BaAgSeBr [R-3m] by r2SCAN+rVV10 → electron density of states mass 0.35 m_e, effective density of conduction states at 300 K 5.1e+18 per cm³, distance to the next conduction band 0.42 eV, hole mass 2.2 m_e, hole density of states mass 4.6 m_e, effective density of valence states at 300 K 2.5e+20 per cm³
ordered Hf₀.₅Ti₀.₅Nb₂ [P1̄, triclinic] by r²SCAN → volume 18.6 Å³/atom
Sr-Pd-Ga compound SrPd₃Ga₅ [Cmcm, orthorhombic] by r²SCAN → formation energy -0.58 eV/atom
Fe2(TeO3)Cl2 [P21/m] by r2SCAN+U+rVV10 → sizes of spin moments (with spin-orbit coupling, Fe) 3.39 μB
W2MoCr [Fm-3m] by PET-OMAD-S (machine-learned potential) (remark: without LO-TO splitting) → highest zone-center phonon 259 cm-1
Ag2HgSiS4 [I-42m], Hg vacancy, in the growth that favours it most by r2SCAN with HSE06 band edges → formation energy with Fermi level in mid gap 0.99 eV
Ca2CuO2I2 [I4/mmm] by HSE → sizes of the largest moments within atomic spheres (Cu) 0.68 μB
AgAlGeTe₄ [I4̄, tetragonal] by r2SCAN + SOC (remark: The undoped crystal's own electrons and holes change the coefficient by 10 μV/K or more up to 10¹⁸ per cm³ at 600 K and up to 10¹⁹ at 900 K, and the second set's often at heavier doping and lower temperature too. Those values hang on the gap, and on giving electrons and holes the same relaxation time. r2SCAN usually makes a gap too narrow. HSE06 gives these bands a gap of 0.88 eV) → undoped conductivity over relaxation time (a, 300 K) 6.3e-05 ×10¹⁸ per Ω m s, undoped conductivity over relaxation time (a, 600 K) 0.020 ×10¹⁸ per Ω m s, undoped conductivity over relaxation time (a, 900 K) 0.18 ×10¹⁸ per Ω m s, undoped conductivity over relaxation time (c, 300 K) 5.8e-05 ×10¹⁸ per Ω m s, undoped conductivity over relaxation time (c, 600 K) 0.022 ×10¹⁸ per Ω m s, undoped conductivity over relaxation time (c, 900 K) 0.22 ×10¹⁸ per Ω m s
2H-vanadium disulfide by rVV10 → density of states within about 0.2 eV of the Fermi level 0.412 states/eV per atom, spin polarisation near the Fermi level -53.47 %, largest spin moment on one atom 0.786 μB
zirconium tin oxide (Zr₃SnO₈) [P4̄3m, cubic], mobile electrons by HSE06 + SOC → highest power factor over relaxation time (300 K) 17 ×10¹⁰ W/(m K² s), highest power factor over relaxation time (600 K) 41 ×10¹⁰ W/(m K² s), highest power factor over relaxation time (900 K) 47 ×10¹⁰ W/(m K² s)
manganese hafnium bromide (MnHfBr₆) [R3̄, rhombohedral] by r²SCAN (remark: doubtful) → hole mass (harmonic mean over directions) 2.339 m_e
Mg-Rh-Zn-Al compound MgRh₄Zn₂Al [P4/mmm, tetragonal] by r²SCAN → formation energy -0.66 eV/atom